DFT results

Formula  Space group  System  Functional  Result  experimental value
V2InGe  P4/mmm  -  PBEsol+DMFT  Sommerfeld constant 9.132 mJ/(mol K²)  -
Mg5Rh4Pd  P4/mmm  -  r2SCAN meta-GGA  E_hull 2 meV/atom; atomisation energy per atom 3.97 eV per atom; total density of states (TDOS) at E_F 0.39 per eV per atom; Sommerfeld parameter γ from the bare DOS at E_F 9.3 mJ/(mol K²); mass density 7.12 g/cc  -
Co3FeSe4S4  C2/m  -  PBEsol+DMFT  Sommerfeld constant 45.02 mJ/(mol K²)  -
Mn6Rh5Pt  Immm  -  r2SCAN meta-GGA  E_hull 10 meV/atom; atomisation energy per atom 4.83 eV per atom; total density of states (TDOS) at E_F 0.52 per eV per atom; Sommerfeld parameter γ from the bare DOS at E_F 14.8 mJ/(mol K²); mass density 10.15 g/cc; formation energy with SOC -0.470 eV per atom  -
Bi6NbO12  R-3  -  r2SCAN meta-GGA  E_hull 47 meV/atom; atomisation energy per atom 4.39 eV per atom; total density of states (TDOS) at E_F 0.50 per eV per atom; Sommerfeld parameter γ from the bare DOS at E_F 22.6 mJ/(mol K²); mass density 8.78 g/cc; formation energy with SOC -1.391 eV per atom  -
Ni3CuZn4  I4/mmm  -  r2SCAN meta-GGA  E_hull 3 meV/atom; atomisation energy per atom 3.18 eV per atom; total density of states (TDOS) at E_F 0.29 per eV per atom; Sommerfeld parameter γ from the bare DOS at E_F 5.52 mJ/(mol K²); mass density 8.84 g/cc  -
Mg3WO6  R-3  element: O  harmonic phonons in HSE06 (as a correction to r2SCAN's)  ω_upper/ω_lower of the lowest phonon gap (HSE06, 1 if none) 1.09; zero-point vibrational energy calculated with HSE06 71.6 meV/atom; vibrational entropy at 298 K (HSE06) 173 J/(mol K); lattice heat capacity at 298 K from HSE06 harmonic phonons 185 J/(mol K); HSE06 oxygen phonon band center 459 1/cm; HSE06-calculated mean force constant of the oxygen sublattice 240 N/m  -
CoSnSi  F-43m  -  PBEsol+DMFT  Sommerfeld constant 4.056 mJ/(mol K²)  -
Ba2InGe2  C2/m  -  r2SCAN meta-GGA  E_hull 74 meV/atom; atomisation energy per atom 3.45 eV per atom; total density of states (TDOS) at E_F 0.51 per eV per atom; Sommerfeld parameter γ from the bare DOS at E_F 6.00 mJ/(mol K²); mass density 5.50 g/cc  -
1T-SiTe2  P-3m1  -  r2SCAN+rVV10  S_vib at 50 K 18.9 J/(mol K); S_vib at 100 K 47.4 J/(mol K); S_vib at 200 K 89.4 J/(mol K); S_vib at 298 K 117.0 J/(mol K); S_vib at 600 K 168.0 J/(mol K); S_vib at 1000 K 205.8 J/(mol K)  -
MoGaGe  P3212  -  r2SCAN meta-GGA  E_hull 20 meV/atom; atomisation energy per atom 4.26 eV per atom; total density of states (TDOS) at E_F 0.62 per eV per atom; Sommerfeld parameter γ from the bare DOS at E_F 4.38 mJ/(mol K²); mass density 8.78 g/cc  -
Zr3Rh2PdZnAl2  Amm2  -  r2SCAN meta-GGA  E_hull 1 meV/atom; atomisation energy per atom 5.35 eV per atom; total density of states (TDOS) at E_F 0.51 per eV per atom; Sommerfeld parameter γ from the bare DOS at E_F 10.71 mJ/(mol K²); mass density 7.59 g/cc  -
Hf2TiNi4As4  Pm  -  r2SCAN meta-GGA  E_hull 24 meV/atom; atomisation energy per atom 5.08 eV per atom; total density of states (TDOS) at E_F 0.19 per eV per atom; Sommerfeld parameter γ from the bare DOS at E_F 4.8 mJ/(mol K²); mass density 9.21 g/cc; formation energy with SOC -0.762 eV per atom  -
AlTi3O6  P2/c  -  r2SCAN, harmonic, at constant volume  harmonic heat capacity C_V at 298 K (r2SCAN) 183 J/(mol K)  -
Y6Rh2Al  Immm  -  r2SCAN meta-GGA  E_hull 5 meV/atom; atomisation energy per atom 4.93 eV per atom; total density of states (TDOS) at E_F 0.73 per eV per atom; Sommerfeld parameter γ from the bare DOS at E_F 15.57 mJ/(mol K²); mass density 5.50 g/cc  -
SrCu2F6  Pnma  -  PET-OMat, harmonic, on a structure that the potential relaxed and DFT didn't  MLIP ratio of the top to the bottom of the first phonon gap (1 if gapless) 1.07; zero-point vibrational energy (ZPVE) from a machine-learning interatomic potential 42.6 meV/atom; S_vib (298 K, MLIP) 251.1 J/(mol K)  -
Y4RuAg3  P4/mmm  -  r2SCAN meta-GGA  E_hull 14 meV/atom; atomisation energy per atom 4.27 eV per atom; total density of states (TDOS) at E_F 0.67 per eV per atom; Sommerfeld parameter γ from the bare DOS at E_F 12.56 mJ/(mol K²); mass density 7.14 g/cc  -
corundum-type V2O3  R-3c  -2.4% biaxial strain in the (10-10) plane  PBEsol+DMFT  Sommerfeld constant 77.75 mJ/(mol K²)  -
Mg6Ag5  Immm  -  r2SCAN meta-GGA  E_hull 40 meV/atom; atomisation energy per atom 2.40 eV per atom; total density of states (TDOS) at E_F 0.31 per eV per atom; Sommerfeld parameter γ from the bare DOS at E_F 8.1 mJ/(mol K²); mass density 5.38 g/cc  -
Ag3Ni2RhO6  C2/m  -  r2SCAN+U  E_hull 0.0 meV/atom; total density of states (TDOS) at E_F 0.37 per eV per atom; Sommerfeld parameter γ from the bare DOS at E_F 10.6 mJ/(mol K²); mass density 7.35 g/cc  -
Ni3BeZn2  P4/mmm  -  r2SCAN, harmonic  high-to-low edge ratio of the lowest-lying vibrational band gap at the r2SCAN level (1 if no gap opens) 1.68; zero-point energy (ZPE) calculated with r2SCAN 44.0 meV/atom; phonon entropy at 298 K calculated with r2SCAN 156.0 J/(mol K)  -
Ba4Al5  P63/mmc  -  r2SCAN meta-GGA  theoretical density at a temperature of 300 K 3.87 g/cc; bulk modulus K_0 in the static approximation 29 GPa; B(0 K) 29 GPa; B(300 K) 27 GPa; heat capacity at constant pressure (T = 300 K) 220.5 J/(mol K); specific heat c at T = 300 K 0.322 J/g·K  density 3.88 g/cm³ (single crystal, measured density)
Y2Cu4ZnGe3  P-4m2  -  r2SCAN meta-GGA  E_hull 18 meV/atom; atomisation energy per atom 4.21 eV per atom; total density of states (TDOS) at E_F 0.30 per eV per atom; Sommerfeld parameter γ from the bare DOS at E_F 7.1 mJ/(mol K²); mass density 7.18 g/cc  -
Cr5Te4Se4  C2/m  -  r2SCAN meta-GGA  E_hull 25 meV/atom; atomisation energy per atom 3.43 eV per atom; total density of states (TDOS) at E_F 0.35 per eV per atom; Sommerfeld parameter γ from the bare DOS at E_F 10.8 mJ/(mol K²); mass density 5.93 g/cc; formation energy with SOC -0.610 eV per atom  -
Co2Ag2GaSb  P-6m2  -  PBEsol+DMFT  Sommerfeld constant 18.828 mJ/(mol K²)  -
TaCrGaC  P-3m1  (11-20) surface, 4.5 Å film  PBEsol+DMFT  Sommerfeld constant 15.676 mJ/(mol K²)  -
Mn2AlCr3Se8  R-3m  -  r2SCAN meta-GGA  Cv (T = 50 K) 87 J/(mol K); Cv (T = 100 K) 209 J/(mol K); Cv (T = 200 K) 301 J/(mol K); Cv (T = 298 K) 326 J/(mol K); Cv (T = 600 K) 343 J/(mol K); Cv (T = 1000 K) 347 J/(mol K)  -
Mg7In2Al2  C2/m  -  r2SCAN meta-GGA  E_hull 102 meV/atom; atomisation energy per atom 2.16 eV per atom; total density of states (TDOS) at E_F 0.37 per eV per atom; Sommerfeld parameter γ from the bare DOS at E_F 9.7 mJ/(mol K²); mass density 3.10 g/cc  -
Mg2Sn3O8  P63mc  -  r2SCAN meta-GGA  S_vib at 50 K 12 J/(mol K); S_vib at 100 K 48 J/(mol K); S_vib at 200 K 138 J/(mol K); S_vib at 298 K 222 J/(mol K); S_vib at 600 K 415 J/(mol K); S_vib at 1000 K 572 J/(mol K)  -
ZnVN2  R-3m  -  PBEsol+DMFT  Sommerfeld constant 8.924 mJ/(mol K²)  -
BaMg2LaFe  P4/mmm  -  PBEsol+DMFT  Sommerfeld constant 13.455 mJ/(mol K²)  -
La3Sn7  Cmmm  -  r2SCAN meta-GGA  E_hull 1 meV/atom; atomisation energy per atom 4.13 eV per atom; total density of states (TDOS) at E_F 0.45 per eV per atom; Sommerfeld parameter γ from the bare DOS at E_F 10.6 mJ/(mol K²); mass density 7.18 g/cc; formation energy with SOC -0.669 eV per atom  -